Q: What does r2SCAN+rVV10 give for R-3m KPrO2(10-14) on C2/c BiVO4(010)?
A: The ideal work of separation (W$_{sep}$) is 1.06 J/m^2, the closest atomic contact across the interface is 2.11 Å and the interface dipole barrier is -2.45 eV.

Q: What does r2SCAN+rVV10 give for C2/c Ta2O5(100) on P-3m1 SrMg2Bi2(0001)?
A: The ideal work of separation (W$_{sep}$) is 0.76 J/m^2 and the closest atomic contact across the interface is 2.04 Å.

Task: estimate the r2SCAN+rVV10 result for P-3m1 ZrS2(0001) on P63mc MgTe(10-10).
Answer: ideal work of separation (W$_{sep}$) 0.223 J/m^2, closest atomic contact across the interface 2.67 Å and interface dipole barrier -0.269 eV

Task: estimate the r2SCAN+rVV10 result for Al(001) deposited on N-terminated Ta$_{2}$N($\bar{1}$2$\bar{1}$1) (remark: this method failed its lab check).
Answer: separation work 2.71 J/m^2, metal–substrate work of adhesion W$_{a}$ (not exceeding 2σ_metal) 2.39 J/m^2 and wetting angle 0 deg